tetragonal ScZr$_{2}$Ag in No. 99
functional: r2SCAN
Fermi-level DOS projected onto Sc 3d orbitals (per eV per Sc atom): 0.90
Fermi-level DOS projected onto Zr 4d orbitals (per eV per Zr atom): 0.71
Fermi-level DOS projected onto Ag 4d orbitals (per eV per Ag atom): 0.039

scheelite-type calcium chromate, at T = 600 K
functional: r2SCAN
lattice thermal conductivity: 2.0 W/(m·K)
lattice thermal conductivity κ$_{l}$ in the absence of isotopic disorder: 2.0 W/(m·K)
lattice thermal conductivity at a grain size of 100 nm: 1.9 W/(m·K)
lattice thermal diffusivity α$_{L}$: 0.67 mm²/s
volumetric heat capacity at constant volume: 3.03 MJ/(m³ K)
heat-capacity-weighted anharmonic linewidth-to-frequency ratio in percent: 5.3

orthorhombic Ir$_{2}$Si in No. 62
functional: r2SCAN
principal EFG component V$_{zz}$ at the Si site: 1.89 ×10²¹ V/m²
silicon electric field gradient (EFG) asymmetry parameter: 0.40

orthorhombic Mg$_{8}$RuIn$_{2}$ in No. 71
functional: r2SCAN
principal EFG component V$_{zz}$ at the Ru site: -4.71 ×10²¹ V/m²
ruthenium electric field gradient (EFG) asymmetry parameter: 0.26
magnitude of the Ru quadrupole coupling constant: 52.4 MHz
highest ν$_{NQR}$(Ru): 15.5 MHz
principal EFG component V$_{zz}$ at the In site: -6.42 ×10²¹ V/m²
indium electric field gradient (EFG) asymmetry parameter: 0.51

orthorhombic GdGaO$_{3}$(100)/cubic BaZrO$_{3}$(110) junction
functional: r2SCAN+rVV10 with HSE06 band edges
remark: 4f levels left out
VBO (GdGaO$_{3}$ relative to BaZrO$_{3}$): -0.379 eV
CBO (GdGaO$_{3}$ relative to BaZrO$_{3}$): 0.766 eV

orthorhombic Cd$_{2}$Al$_{2}$O$_{5}$ in No. 46
functional: r2SCAN
lowest ω$_{opt}$(Γ) (< 0 if imaginary): -93.62 cm⁻¹
mean electronic dielectric constant ε$_{∞}$: 3.864
direction-averaged n(0): 1.966

NaErGeO4 in Pnma
functional: r2SCAN
effective electron mass in the a direction: 0.42 m_e
m$_{e}$*[001]: 0.45 m_e
electron effective mass m$_{e}$* along the b direction: 0.46 m_e

tetragonal Ni$_{6}$AgAuZn$_{4}$ in No. 139
functional: PBEsol
lowest ω$_{opt}$(Γ) (< 0 if imaginary): 96.52 cm⁻¹